Computed values

GGA-PBEsol predicts that wurtzite GeSi ((0001) plane strained biaxially by -1.6%) has a calculated band gap of 0.28 eV. In experiments on Si0.5Ge0.5 (alloy, amorphous), the optical gap is 1.43 eV (film, hydrogenated a-Si,Ge:H, about 50 at.% Ge, magnetron sputtered, Tauc plot).
HSEsol predicts that Li2CaGeO4 (space group I-42m) (+4.5% biaxial strain in the (001) plane, other dimensions held) has a calculated band gap of 5.46 eV.